r²SCAN+rVV10 shifted to the HSE06 gap gives triclinic C₂₀H₂₀I₂N₈ in #2 a refractive index at 589 nm (at 45° from a) of 1.67, a refractive index at 589 nm (at 36° from b) of 1.76 and a refractive index at 589 nm (at 49° from a) of 2.33.
r²SCAN shifted to the HSE06 gap + SOC gives monoclinic Bi₃O₆Sc in #14 a refractive index at 589 nm (nearly perpendicular to the ab plane) of 2.64, a refractive index at 589 nm (along b) of 2.65 and a refractive index at 589 nm (at 3° from a) of 2.68.